DFT results

compound  space group  functional  remark  result
CaZnAsCl  R-3m  LDA+U  -  unit cell volume (hexagonal axes) 518.9 Å³; number of atoms in the cell 24
SrGeSe2  Cm  PET-OMAD-S (machine-learned potential)  -  cell volume (8 atoms) 216.9 Å³
Mo2Br7Cl  Cm  r2SCAN+rVV10  -  cell volume V 533.8 Å³; number of formula units Z 2
Sb2Ge2Se2S3  P3m1  rev-vdW-DF2  -  unit cell volume (9 atoms) 210.6 Å³
LaTiOsO6  Cmm2  r²SCAN  -  volume of the conventional unit cell (36 atoms) 466.2 Å³; volume per atom 12.95 Å³
vacancy-ordered double perovskite Cs2ZrI6  -  PET-MAD-S 1.6+D3(BJ) (machine-learned potential)  -  conventional cell volume (Z = 4) 1546 Å³
NaAg2AsO4  I-42m  HSE  -  volume of the unit cell 245.8 Å³; number of formula units Z 2
HgAuF5  P-1  r2SCAN+rVV10  -  conventional cell volume 94.22 Å³; number of formula units Z 1; volume per atom 13.46 Å³
HfTiCSi  Pmn21  PET-MAD-S 1.6 (machine-learned potential)  doubtful: it relaxed to a cell whose proportions differ from the given one's by over 8%  volume of the unit cell (8 atoms) 118.3 Å³
HfPdAu  C2/m  r²SCAN  -  unit cell volume 210.7 Å³; number of atoms in the cell 12; volume per atom 17.56 Å³
C18H8N4O2  C2/m  r2SCAN+D3(BJ)  -  volume of the unit cell 612.1 Å³; number of atoms in the cell 64
In2Ga3PAs4  R3m  GGA-PBEsol  -  unit-cell volume (hexagonal axes, 30 atoms) 730.0 Å³